DFT results

When intermetallic TiRh [#123] is calculated with r2SCANh, the spin contribution to the Ti magnetic moment is 0.81 μB.
When Ti5Ge3 (titanium germanide) [#193] is calculated with rev-vdW-DF2, the spin contribution to the Ti magnetic moment is 0.00 μB.